Calculated properties

crystal & space group & system & theory & result \\
\hline
interface of Si$_{1-x}$Ge$_x$ (x = 0.40625) with Si$_{1-x}$Sn$_x$ (x = 0.125) on a (001) Ge substrate & - & - & HSE06 with spin–orbit coupling & computed band gap of Si$_{0.59375}$Ge$_{0.40625}$ 0.614 eV \\
Mo$_4$SnV & Cmmm, no. 65 & at 6 GPa & r²SCAN & unit-cell edge length a 4.390 Å; lattice parameter b 13.12 Å; c-axis length 3.250 Å; mass per unit volume 9.819 g/cm³; mean NN distance 2.697 Å; minimum first-shell coordination distance d$_{min}$ of Mo 2.675 Å \\